With PET-OMAD-S (machine-learned potential), we obtain for SrYAg2 (P4/mmm, no. 123) (remark: without LO-TO splitting) a maximum zone-center phonon frequency (no LO-TO splitting) of 141 1/cm.
Calculations on TlI-type tin(II) sulfide (-2% biaxial strain in the (010) plane) with HSE yield an effective mass of electrons of 0.26 m_e. In the lab, unstrained SnS (orthorhombic, Pnma) shows an electron mass of 0.45 m_e (density-of-states).
Calculations on TiRhPdGa (F-43m, no. 216) with r²SCAN yield a formation energy of -0.8 eV/atom.
With r²SCAN, we obtain for HgGe(PO4)2 (C2/m, no. 12) a P–O nearest-neighbor distance of 1.52 Å, a Ge–O nearest-neighbor distance of 1.84 Å and a Hg–O nearest-neighbor distance of 2.03 Å.
With r²SCAN, we obtain for SrPd2F8 (C2/m, no. 12) an effective hole mass along the crystallographic c axis of 0.89 m_e, a hole effective mass perpendicular to the bc plane of 17 m_e and a b-axis hole effective mass of 31 m_e.
With r²SCAN, we obtain for CaY8 (I4/mmm, no. 139) an average net Bader charge per Ca atom of 1.12 e and an average net Bader charge per Y atom of -0.05 e.
With r²SCAN+U and HSE06, we obtain for paraelectric hexagonal YMO an ε(0) of 30. As measured, YMnO3 (P63cm) has a static permittivity of 20 (298 K, at 20 MHz).
Calculations on a (10-10)-oriented surface of VMoSi (P-62m, no. 189) (23.0 Å film) with HSE yield a theoretical band-gap energy of 0.0 eV.
Calculations on Nb6CoAl (Pm-3) with r²SCAN yield a plasma energy of 3.71 eV, a root-mean-square Fermi velocity of 2.96 ×10⁵ m/s, a resistivity–mean free path product (ρλ) of 11.6 ×10⁻¹⁶ Ω m² and a transport spin polarization Pt of -3 %.
With HSE06+D3(BJ), we obtain for C26H17F2NO4 (P-1, no. 2) (at 2 GPa) (remark: doubtful: the cell isn't fully relaxed) a lowest zone-center optical phonon frequency (negative if imaginary) of 36.60 1/cm.
With r²SCAN, we obtain for Ba2Sr5CaRh (I4mm, no. 107) an absolute value of eQV_zz/h at the calcium nucleus of 1.74 MHz, a highest nuclear quadrupole resonance frequency of calcium of 0.374 MHz, a principal EFG component Vzz at the Rh site of 0.36 ×10²¹ V/m² and a (Vxx − Vyy)/Vzz at the Rh site of 0.00.
With r²SCAN+U, we obtain for Mg2NiSbO6 (P21/m) a C44 of 56.3 GPa, a C55 of 74.1 GPa, a C66 of 74.1 GPa, a C15 of 23.3 GPa, a C25 of -7.7 GPa and a C35 of 25.3 GPa.
With r²SCAN, we obtain for AgTaTeO6 (P-31c, no. 163) a highest lattice vibrational frequency of 738 1/cm, a ⟨ωph⟩ of 359 1/cm, a Debye temperature from the mean phonon frequency of 688 K, a largest gap in the phonon spectrum of 80 1/cm, a vibrational energy at 0 K of 66.7 meV/atom and a specific heat at constant volume at 298 K of 0.330 J g⁻¹ K⁻¹.
With r²SCAN+rVV10 with HSE06 band edges, we obtain for O substituting for As in Ba3Si2As4 (C2/c, no. 15) (site 8f at 0.24 0.43 0.25, in the growth that favours it most) an energy of defect formation with the Fermi level at the gap centre of 1.42 eV.
With GGA-PBEsol, we obtain for W2MoVO8 (Cmm2, no. 35) a lowest zone-center optical phonon frequency (negative if imaginary) of 133.3 1/cm.
With r²SCAN, we obtain for Ba2Cu2SSe2 (C2/m, no. 12) a formation energy of -1.4 eV/atom.